Task: estimate the Boltzmann equation in r2SCAN+rVV10, with Hg's mass set to 24.3 result for Hg2ZnS3 [Cmc21] (temperature: 300, mass of: Hg, mass: 24.3).
Answer: off-diagonal share of the phonon thermal conductivity at 300 K from r2SCAN Boltzmann transport with one atomic species assigned a different mass 17.61 %, 4-phonon to total scattering rate ratio τ_4ph⁻¹/τ_tot⁻¹ for heat-carrying modes with one element's mass rescaled (phonon BTE, r2SCAN, 300 K) 36.7 %, phonon MFP at 50% κL accumulation at 300 K from the r2SCAN BTE with the atomic mass of one element modified 18.6 nm, κph,a (300 K, r2SCAN BTE, modified mass for one atomic species) 1.86 W/(m K), κL along b at 300 K (r2SCAN, phonon BTE, modified mass for one element) 1.82 W/(m K) and phonon thermal conductivity in the c direction at 300 K from the BTE with r2SCAN force constants and one element assigned a different mass 2.06 W/(m K)